Computed values

monoclinic Se6 Sn2 Te1 [No. 12] was studied in r²SCAN+SOC (remark: The undoped crystal's own electrons and holes change the coefficient by 10 μV/K or more up to 10¹⁹ per cm³ at 600 K and up to 10²⁰ at 900 K, and the second set's often at heavier doping and lower temperature too. Those values, of which some even have their sign reversed, hang on the gap, and on giving electrons and holes the same relaxation time. r2SCAN usually makes a gap too narrow. HSE06 gives these bands a gap of 0.58 eV), where its undoped Seebeck coefficient (third, 300 K) equals -87 μV/K, its undoped Seebeck coefficient (third, 600 K) equals -55 μV/K and its undoped Seebeck coefficient (third, 900 K) equals -48 μV/K.

orthorhombic Pb1 Sr2 [No. 62] was studied in HSE06+SOC, where its undoped Seebeck coefficient (b, 600 K) equals -192 μV/K and its undoped Seebeck coefficient (b, 900 K) equals -233 μV/K.

Within r²SCAN+SOC, tetragonal copper magnesium tin selenide [No. 121] (remark: The undoped crystal's own electrons and holes change the coefficient by 10 μV/K or more up to 10¹⁸ per cm³ at 300 K, up to 10¹⁹ at 600 K and up to 10²⁰ at 900 K, and the second set's often at heavier doping and lower temperature too. Those values, of which some even have their sign reversed, hang on the gap, and on giving electrons and holes the same relaxation time. r2SCAN usually makes a gap too narrow. HSE06 gives these bands a gap of 0.91 eV) is found to have a undoped Seebeck coefficient (a, 300 K) of -249 μV/K, a undoped Seebeck coefficient (a, 600 K) of -112 μV/K, a undoped Seebeck coefficient (a, 900 K) of -74 μV/K, a undoped Seebeck coefficient (c, 300 K) of -278 μV/K, a undoped Seebeck coefficient (c, 600 K) of -140 μV/K and a undoped Seebeck coefficient (c, 900 K) of -98 μV/K.

Within r²SCAN+SOC, orthorhombic Ba2 Mg1 P2 [No. 36] is found to have a undoped Seebeck coefficient (a, 600 K) of -450 μV/K, a undoped Seebeck coefficient (a, 900 K) of -380 μV/K, a undoped Seebeck coefficient (b, 600 K) of -405 μV/K, a undoped Seebeck coefficient (b, 900 K) of -335 μV/K, a undoped Seebeck coefficient (c, 600 K) of -377 μV/K and a undoped Seebeck coefficient (c, 900 K) of -344 μV/K.

Within r²SCAN+SOC, CdI2-type silicon disulfide [No. 164] is found to have a undoped Seebeck coefficient (a, 900 K) of -373 μV/K and a undoped Seebeck coefficient (c, 900 K) of 604 μV/K.

Within r²SCAN+SOC, monoclinic Cd3 S1 Se2 [No. 9] is found to have a undoped Seebeck coefficient (600 K) of -722 μV/K and a undoped Seebeck coefficient (900 K) of -471 μV/K.

Tl2PbZrSe4 [C2/c] was studied in r²SCAN+SOC (remark: The undoped crystal's own electrons and holes change the coefficient by 10 μV/K or more up to 10¹⁸ per cm³ at 900 K, and the second set's often at heavier doping and lower temperature too. Those values hang on the gap, and on giving electrons and holes the same relaxation time. r2SCAN usually makes a gap too narrow. HSE06 gives these bands a gap of 0.82 eV), where its undoped Seebeck coefficient (300 K) equals 122 μV/K, its undoped Seebeck coefficient (600 K) equals 87 μV/K and its undoped Seebeck coefficient (900 K) equals 118 μV/K.

Within r²SCAN+SOC, cubic Ga1 Ir1 Ru1 Ti1 [No. 216] (remark: The undoped crystal's own electrons and holes change the coefficient by 10 μV/K or more up to 10¹⁹ per cm³ at 300 K, up to 10²⁰ at 600 K and up to 10²⁰ at 900 K, and the second set's often at heavier doping and lower temperature too. Those values hang on the gap, and on giving electrons and holes the same relaxation time. HSE06 gives these bands a gap of 0.52 eV) is found to have a undoped Seebeck coefficient (300 K) of 16 μV/K, a undoped Seebeck coefficient (600 K) of 28 μV/K and a undoped Seebeck coefficient (900 K) of 40 μV/K.

monoclinic Ca1 Sn5 Te6 [No. 12] was studied in r²SCAN+SOC (remark: The undoped crystal's own electrons and holes change the coefficient by 10 μV/K or more up to 10¹⁸ per cm³ at 600 K and up to 10¹⁹ at 900 K, and the second set's often at heavier doping and lower temperature too. Those values hang on the gap, and on giving electrons and holes the same relaxation time. r2SCAN usually makes a gap too narrow. HSE06 gives these bands a gap of 0.51 eV), where its undoped Seebeck coefficient (best conducting, 300 K) equals 181 μV/K, its undoped Seebeck coefficient (best conducting, 600 K) equals 83 μV/K, its undoped Seebeck coefficient (best conducting, 900 K) equals 25 μV/K, its undoped Seebeck coefficient (second, 300 K) equals 70 μV/K, its undoped Seebeck coefficient (second, 600 K) equals 109 μV/K and its undoped Seebeck coefficient (second, 900 K) equals 2 μV/K.

monoclinic copper germanium sulfide was studied in HSE06+SOC, where its undoped Seebeck coefficient (best conducting, 600 K) equals -149 μV/K, its undoped Seebeck coefficient (best conducting, 900 K) equals -83 μV/K, its undoped Seebeck coefficient (second, 600 K) equals -772 μV/K, its undoped Seebeck coefficient (second, 900 K) equals -381 μV/K, its undoped Seebeck coefficient (third, 600 K) equals -692 μV/K and its undoped Seebeck coefficient (third, 900 K) equals -331 μV/K.

orthorhombic Ba1 Mg1 Si1 [No. 62] was studied in HSE06+SOC, where its undoped Seebeck coefficient (a, 300 K) equals 244 μV/K, its undoped Seebeck coefficient (a, 600 K) equals 144 μV/K, its undoped Seebeck coefficient (a, 900 K) equals 98 μV/K, its undoped Seebeck coefficient (b, 600 K) equals -78 μV/K and its undoped Seebeck coefficient (b, 900 K) equals -76 μV/K.

Within r²SCAN+SOC, tetragonal As4 Hg1 Mg1 Si2 [No. 82] (remark: The undoped crystal's own electrons and holes change the coefficient by 10 μV/K or more up to 10¹⁸ per cm³ at 900 K, and the second set's often at heavier doping and lower temperature too. Those values hang on the gap, and on giving electrons and holes the same relaxation time. r2SCAN usually makes a gap too narrow. HSE06 gives these bands a gap of 1.46 eV) is found to have a undoped Seebeck coefficient (a, 600 K) of -689 μV/K, a undoped Seebeck coefficient (a, 900 K) of -490 μV/K, a undoped Seebeck coefficient (c, 600 K) of -401 μV/K and a undoped Seebeck coefficient (c, 900 K) of -294 μV/K.

Within HSE06+SOC, orthorhombic As1 Ba4 O1 P1 [No. 63] is found to have a undoped Seebeck coefficient (600 K) of -347 μV/K and a undoped Seebeck coefficient (900 K) of -332 μV/K.

Within r²SCAN+SOC, CaAg2F8 [I422] is found to have a undoped Seebeck coefficient (a, 900 K) of 475 μV/K and a undoped Seebeck coefficient (c, 900 K) of -781 μV/K.

orthorhombic Ba1 Bi2 Ca1 Mg1 [No. 36] was studied in r²SCAN+SOC (remark: The undoped crystal's own electrons and holes change the coefficient by 10 μV/K or more up to 10¹⁸ per cm³ at 300 K, up to 10¹⁹ at 600 K and up to 10²⁰ at 900 K, and the second set's often at heavier doping and lower temperature too. Those values, of which some even have their sign reversed, hang on the gap, and on giving electrons and holes the same relaxation time. r2SCAN usually makes a gap too narrow. HSE06 gives these bands a gap of 0.11 eV), where its undoped Seebeck coefficient (c, 300 K) equals 195 μV/K, its undoped Seebeck coefficient (c, 600 K) equals 146 μV/K and its undoped Seebeck coefficient (c, 900 K) equals 124 μV/K.

Within HSE06+SOC, monoclinic P1 Sb1 Sr2 Zn1 [No. 11] is found to have a undoped Seebeck coefficient (best conducting, 600 K) of 570 μV/K and a undoped Seebeck coefficient (best conducting, 900 K) of 377 μV/K.

monoclinic NaSbS2 [C2/c] was studied in r²SCAN+SOC, where its undoped Seebeck coefficient (best conducting, 900 K) equals -130 μV/K, its undoped Seebeck coefficient (second, 900 K) equals -217 μV/K, its undoped Seebeck coefficient (third, 600 K) equals 888 μV/K and its undoped Seebeck coefficient (third, 900 K) equals 612 μV/K.

Within r²SCAN+SOC, trigonal Mo1 S6 W2 [No. 156] (remark: The undoped crystal's own electrons and holes change the coefficient by 10 μV/K or more up to 10¹⁸ per cm³ at 900 K, and the second set's often at heavier doping and lower temperature too. Those values hang on the gap, and on giving electrons and holes the same relaxation time. r2SCAN usually makes a gap too narrow. HSE06 gives these bands a gap of 1.35 eV) is found to have a undoped Seebeck coefficient (600 K) of -133 μV/K and a undoped Seebeck coefficient (900 K) of -64 μV/K.

orthorhombic Ag1 As1 Na2 [No. 63] was studied in HSE06+SOC, where its undoped Seebeck coefficient (600 K) equals -451 μV/K and its undoped Seebeck coefficient (900 K) equals -337 μV/K.

trigonal Bi2 Li3 Tb1 [No. 164] was studied in r²SCAN+SOC (remark: The undoped crystal's own electrons and holes change the coefficient by 10 μV/K or more up to 10²⁰ per cm³ at 300 K, up to 10²⁰ at 600 K and up to 10²⁰ at 900 K, and the second set's often at heavier doping and lower temperature too. Those values, of which some even have their sign reversed, hang on the overlap, and on giving electrons and holes the same relaxation time. r2SCAN can close a real gap. In the DFT code and without spin-orbit coupling, HSE06 gives these bands a gap of 0.02 eV), where its undoped Seebeck coefficient (a, 300 K) equals -27 μV/K, its undoped Seebeck coefficient (a, 600 K) equals -43 μV/K, its undoped Seebeck coefficient (a, 900 K) equals -50 μV/K, its undoped Seebeck coefficient (c, 300 K) equals 2 μV/K, its undoped Seebeck coefficient (c, 600 K) equals 14 μV/K and its undoped Seebeck coefficient (c, 900 K) equals 30 μV/K.

monoclinic In2 Se2 Te1 [No. 12] was studied in r²SCAN+SOC (remark: The undoped crystal's own electrons and holes change the coefficient by 10 μV/K or more up to 10¹⁸ per cm³ at 600 K and up to 10¹⁹ at 900 K, and the second set's often at heavier doping and lower temperature too. Those values, of which some even have their sign reversed, hang on the gap, and on giving electrons and holes the same relaxation time. r2SCAN usually makes a gap too narrow. HSE06 gives these bands a gap of 0.91 eV), where its undoped Seebeck coefficient (best conducting, 600 K) equals -52 μV/K, its undoped Seebeck coefficient (best conducting, 900 K) equals -47 μV/K, its undoped Seebeck coefficient (second, 600 K) equals -500 μV/K, its undoped Seebeck coefficient (second, 900 K) equals -335 μV/K, its undoped Seebeck coefficient (third, 600 K) equals -717 μV/K and its undoped Seebeck coefficient (third, 900 K) equals -552 μV/K.

tetragonal Ba4 O1 Rb1 Sb3 [No. 140] was studied in HSE06+SOC, where its undoped Seebeck coefficient (900 K) equals -408 μV/K.

tetragonal Ag1 In1 Te4 Zn2 [No. 121] was studied in r²SCAN+SOC (remark: The undoped crystal's own electrons and holes change the coefficient by 10 μV/K or more up to 10¹⁸ per cm³ at 900 K, and the second set's often at heavier doping and lower temperature too. Those values hang on the gap, and on giving electrons and holes the same relaxation time. r2SCAN usually makes a gap too narrow. HSE06 gives these bands a gap of 1.28 eV), where its undoped Seebeck coefficient (a, 600 K) equals -502 μV/K, its undoped Seebeck coefficient (a, 900 K) equals -328 μV/K, its undoped Seebeck coefficient (c, 600 K) equals -490 μV/K and its undoped Seebeck coefficient (c, 900 K) equals -309 μV/K.

In2SiTe [I-42d] was studied in r²SCAN+SOC (remark: The undoped crystal's own electrons and holes change the coefficient by 10 μV/K or more up to 10¹⁸ per cm³ at 900 K, and the second set's often at heavier doping and lower temperature too. Those values hang on the gap, and on giving electrons and holes the same relaxation time. r2SCAN usually makes a gap too narrow. HSE06 gives these bands a gap of 0.98 eV), where its undoped Seebeck coefficient (a, 600 K) equals -445 μV/K, its undoped Seebeck coefficient (a, 900 K) equals -316 μV/K, its undoped Seebeck coefficient (c, 600 K) equals -458 μV/K and its undoped Seebeck coefficient (c, 900 K) equals -319 μV/K.